1. WPtNi intermetallic (P4/nmm): LDA near-Fermi-level density of states (DOS, window half-width ≈ 0.2 eV) 1.202 states/eV per atom, spin polarization around the Fermi energy -43.35 %, largest on-site spin moment 0.450 Bohr magnetons
2. MnFe2Co8Ni intermetallic (Cmm2), (010) surface, 5.2 Å thick layer: HSE near-Fermi-level density of states (DOS, window half-width ≈ 0.2 eV) 0.271 states/eV per atom, spin polarization around the Fermi energy -0.07 %, largest on-site spin moment 3.735 Bohr magnetons
3. Zr3ZnO (Cmcm), (110) surface, 12.9 Å film: HSE03 near-Fermi-level density of states (DOS, window half-width ≈ 0.2 eV) 0.641 states/eV per atom
4. V2Os (P-3m1): v2-sregTM near-Fermi-level density of states (DOS, window half-width ≈ 0.2 eV) 0.551 states/eV per atom
5. ZrFeCo4 intermetallic (F-43m), -1.2% (001) biaxial strain: LDA near-Fermi-level density of states (DOS, window half-width ≈ 0.2 eV) 1.179 states/eV per atom, spin polarization around the Fermi energy -51.74 %, largest on-site spin moment 2.701 Bohr magnetons, MCA energy (positive for easy-axis anisotropy) 0.008 meV/atom, magneto-crystalline anisotropy energy (MAE) per volume (positive values favour an easy axis) 0.109 MJ/m³, μ_orb of the most magnetic element 0.071 Bohr magnetons
6. Cu3Zn5 intermetallic (Cmmm), lattice parameters set to Pt3Zn5 values: GGA-PBEsol near-Fermi-level density of states (DOS, window half-width ≈ 0.2 eV) 0.252 states/eV per atom
7. In3AlN3Sb (Pm), on the lattice of Ga3AlN3Sb: HSE near-Fermi-level density of states (DOS, window half-width ≈ 0.2 eV) 0.140 states/eV per atom
8. Ba2N2F (C2/c), -1% (001) biaxial strain: r²SCAN+SOC near-Fermi-level density of states (DOS, window half-width ≈ 0.2 eV) 0.362 states/eV per atom
9. Zr3PdAu2Zn3 intermetallic (P-62m): optB88-vdW near-Fermi-level density of states (DOS, window half-width ≈ 0.2 eV) 0.590 states/eV per atom
10. hafnium niobium germanide HfNb2Ge, (001) surface slab, roughly 8 angstroms thick, using the ordered phase's crystallographic axes: GGA-PBEsol near-Fermi-level density of states (DOS, window half-width ≈ 0.2 eV) 0.929 states/eV per atom
11. chromium ruthenium zinc nitride CrRu2ZnN (P4/mmm): GGA-PBEsol near-Fermi-level density of states (DOS, window half-width ≈ 0.2 eV) 0.621 states/eV per atom, spin polarization around the Fermi energy 27.01 %, elastic stiffness c13 111.2 GPa, elastic stiffness c33 489.2 GPa, elastic stiffness c44 94.54 GPa, largest on-site spin moment 1.798 Bohr magnetons
12. Rh4AgLi (Pmmm): GGA-PBEsol near-Fermi-level density of states (DOS, window half-width ≈ 0.2 eV) 1.180 states/eV per atom
13. V4Cr5 intermetallic (I4/mmm), (110) surface, 6.1 Å thick layer: mBEEF near-Fermi-level density of states (DOS, window half-width ≈ 0.2 eV) 1.182 states/eV per atom
14. Ta2AuGa intermetallic (Cmm2): HSEsol+SOC near-Fermi-level density of states (DOS, window half-width ≈ 0.2 eV) 0.350 states/eV per atom, mean magnitude of the group velocity on the Fermi surface 5.317 10⁵ m/s
15. LaCo2 intermetallic (Fd-3m), spin-paired calculation: GGA-PBEsol (remark: doubtful) near-Fermi-level density of states (DOS, window half-width ≈ 0.2 eV) 1.399 states/eV per atom
16. titanium indium nitride Ti2InN (P63/mmc), +1.5% (0001) biaxial strain: TPSS near-Fermi-level density of states (DOS, window half-width ≈ 0.2 eV) 0.628 states/eV per atom
17. barium copper arsenide BaCuAs2 (Cmcm), -0.5% (001) biaxial strain: r²SCAN near-Fermi-level density of states (DOS, window half-width ≈ 0.2 eV) 0.314 states/eV per atom, energy difference ΔE with respect to the unstrained lattice 0.451 meV/atom, mean in-plane normal stress in the tension-positive convention -0.576 GPa
18. CaNi2Si (R-3m): rSCAN near-Fermi-level density of states (DOS, window half-width ≈ 0.2 eV) 0.550 states/eV per atom, mean magnitude of the group velocity on the Fermi surface 5.539 10⁵ m/s
19. Ca3Mg2Al7 intermetallic, (100) surface slab, roughly 14 angstroms thick, using the ordered phase's crystallographic axes: GGA-PBEsol (remark: doubtful: a label or description may not fit the structure that was computed) near-Fermi-level density of states (DOS, window half-width ≈ 0.2 eV) 0.448 states/eV per atom
20. Zr3Ga intermetallic (P63/mmc): LDA near-Fermi-level density of states (DOS, window half-width ≈ 0.2 eV) 0.878 states/eV per atom
21. magnesium platinum arsenide Mg2Pt3As (R-3m), lattice parameters set to Mg2Ni3As values: r²SCAN near-Fermi-level density of states (DOS, window half-width ≈ 0.2 eV) 0.280 states/eV per atom
22. NbAgCu4 intermetallic (F-43m): r²SCAN+SOC near-Fermi-level density of states (DOS, window half-width ≈ 0.2 eV) 0.465 states/eV per atom
23. V2MoGe2 (P4/mbm), +2% biaxial strain in the (110) plane: HSE near-Fermi-level density of states (DOS, window half-width ≈ 0.2 eV) 0.540 states/eV per atom, energy difference ΔE with respect to the unstrained lattice 11.99 meV/atom, mean in-plane normal stress in the tension-positive convention 6.570 GPa
24. ruthenium germanide RuGe2 (C2/m), +0.5% uniaxial deformation along [100]: GGA-PBEsol near-Fermi-level density of states (DOS, window half-width ≈ 0.2 eV) 0.219 states/eV per atom, energy difference ΔE with respect to the unstrained lattice 0.321 meV/atom, axial stress under uniaxial loading (tensile positive) 1.475 GPa
25. lithium telluride Li3Te2 (P4mm): AM05 near-Fermi-level density of states (DOS, window half-width ≈ 0.2 eV) 0.392 states/eV per atom
26. NbMoAs2 (Imm2): r²SCAN near-Fermi-level density of states (DOS, window half-width ≈ 0.2 eV) 0.386 states/eV per atom, mean magnitude of the group velocity on the Fermi surface 4.559 10⁵ m/s, ħω_p (directional average) 3.669 eV, product of resistivity and electron mean free path, averaged over directions 18.20 10⁻¹⁶ Ω m²
27. CoCu5 intermetallic (C2/m): LDA near-Fermi-level density of states (DOS, window half-width ≈ 0.2 eV) 0.887 states/eV per atom, spin polarization around the Fermi energy -56.78 %, largest on-site spin moment 1.098 Bohr magnetons
28. manganese sulfide MnS2 (P-3m1): vdW-DF-cx near-Fermi-level density of states (DOS, window half-width ≈ 0.2 eV) 0.510 states/eV per atom, mean magnitude of the group velocity on the Fermi surface 2.685 10⁵ m/s, spin polarization around the Fermi energy -25.32 %, largest on-site spin moment 2.803 Bohr magnetons; vs expt.: MnS2 (Pa-3): ordered moment = 5 μB (for Mn, 4.2 K)
29. ZnGa7 intermetallic (Fm-3m): HSE (remark: doubtful: the k-mesh, or the interpolation on it, may be too coarse) near-Fermi-level density of states (DOS, window half-width ≈ 0.2 eV) 0.251 states/eV per atom
30. CaRhCu4 intermetallic (F-43m): r²SCAN near-Fermi-level density of states (DOS, window half-width ≈ 0.2 eV) 0.380 states/eV per atom, ħω_p (directional average) 3.510 eV, product of resistivity and electron mean free path, averaged over directions 16.40 10⁻¹⁶ Ω m²
31. aluminum boride AlB2 (P6/mmm), -2% uniaxial deformation along [1-100]: LDA near-Fermi-level density of states (DOS, window half-width ≈ 0.2 eV) 0.122 states/eV per atom, energy difference ΔE with respect to the unstrained lattice 6.327 meV/atom, axial stress under uniaxial loading (tensile positive) -12.02 GPa
32. PdAg5 intermetallic (Cmmm): HSE near-Fermi-level density of states (DOS, window half-width ≈ 0.2 eV) 0.208 states/eV per atom